First-principles data

| compound | symmetry | method | result |
|---|---|---|---|
| AuGaSe₂ | P4₂/m | PBEsol+D3 | cell volume (8 atoms) 214.2 Å³; volume per atom 26.77 Å³ |
| zinc monoselenide (ZnSe) | - | MS2 | cell volume V 180.5 Å³; number of formula units Z 4 |
| CrO₆Ra₂Ta | Fm3̄m | r2SCAN+U | unit-cell volume (40 atoms) 545.6 Å³ |
| AsBi₂K₈Rb₄Sb | Imm2 | HSE06 | cell volume 1460 Å³; number of formula units Z 2 |
| LaN₂Zr | R3̄m | PET-MAD-S 1.6 (machine-learned potential) | volume of the unit cell (hexagonal axes, 12 atoms) 175.5 Å³; volume per atom 14.62 Å³ |
| FNa₂S₂Y | Cmmm | PBEsol | unit cell volume 257.3 Å³; number of atoms in the cell 12 |
| cubic perovskite barium metastannate | - | PBEsol | cell volume V (5 atoms) 70.04 Å³; volume per atom 14.01 Å³ |
| TiW5 | Cmmm | r2SCAN | unit cell volume 189.6 Å³; number of formula units Z 2; volume per atom 15.80 Å³ |
| IrNaO₄Rb | P1̄ | r2SCAN | unit cell volume 226.0 Å³; number of atoms in the cell 14 |
| LiCu2NbS4 | I-4 | r2SCAN | conventional cell volume 349.3 Å³; number of atoms in the cell 16 |
| NaLi3TiSe4 | P-43m | PBEsol | volume of the conventional unit cell (9 atoms) 229.3 Å³ |
| AlCo₂W | P4/mmm | PET-OMAD-S (machine-learned potential) | volume of the conventional unit cell 47.92 Å³; number of atoms in the cell 4 |
| Ba₄Sn | I4/m | HSE06 | cell volume V 550.8 Å³; number of atoms in the cell 10 |
| Ni₈TiV | Pmmm | SG4 | volume of the conventional unit cell 110.2 Å³; number of formula units Z 1 |
| Sc2Rh4Ag2B | I4/mmm | HISS | unit cell volume 265.3 Å³; number of formula units Z 2 |
| LaGaSn | P3m1 | r2SCAN+rVV10 | cell volume (3 atoms) 80.28 Å³ |
| C14 Fe₂Ta | - | HSE06 | unit cell volume 169.7 Å³; number of formula units Z 4; volume per atom 14.14 Å³ |
| Tb3Ge2ReO12 | C2/c | r2SCAN | conventional cell volume 864.7 Å³; number of atoms in the cell 72 |
| F₆In₂Th | P6̄2m | SevenNet-l3i5 (machine-learned potential) | conventional cell volume (9 atoms) 162.9 Å³ |
| AlCuI₄ | I4̄ | r2SCAN | unit cell volume 454.6 Å³; number of atoms in the cell 12; volume per atom 37.88 Å³ |
| calcite-type GaBO3 | R-3c | AM05 | unit cell volume (hexagonal axes) 261.7 Å³; number of atoms in the cell 30 |
| bismuth selenide iodide (BiSeI) | Pnma | r2SCAN | cell volume (Z = 4) 420.7 Å³ |
| Al₃Au₄Ti₄Tl | P4̄3m | r2SCAN | volume of the unit cell (Z = 1) 231.3 Å³ |
| CoCuPdSn | P3m1 | PBEsol | cell volume (4 atoms) 63.38 Å³ |